Computed values

PBE gives YAsTe (Pnma, no. 62) a volume per atom of 25.5 Å^3/atom.